We ran PET-OMAD-S+D3(BJ) (machine-learned potential) on Al2PSb [R3m] and found that its volume of the unit cell (hexagonal axes) is 285.0 Å³ and its number of formula units Z is 3.

We ran r2SCAN+U+rVV10 on MnO2 [Pbcn] and found that its cell volume V is 108.6 Å³ and its number of atoms in the cell is 12.

We ran LDA on Co4HfZrSiGe3 [Amm2] and found that its unit cell volume is 271.9 Å³, its number of formula units Z is 2 and its volume per atom is 13.59 Å³.

When InAsSnS [R3m] is calculated with GGA-PBEsol, the volume of the conventional unit cell (hexagonal axes) is 319.0 Å³ and the number of formula units Z is 3.

When InGaO3 [R32] is calculated with r²SCAN, the volume of the conventional unit cell (hexagonal axes, 30 atoms) is 336.3 Å³.

When PaRuGe [P21/m] is calculated with r²SCAN, the cell volume V is 227.0 Å³, the number of formula units Z is 4 and the volume per atom is 18.92 Å³.

When Sb3Te2 [P-3m1] is calculated with r²SCAN, the volume of the unit cell (Z = 6) is 998.1 Å³.

When WCl4 [C2/m] is calculated with RPBE, the conventional cell volume (20 atoms) is 684.4 Å³.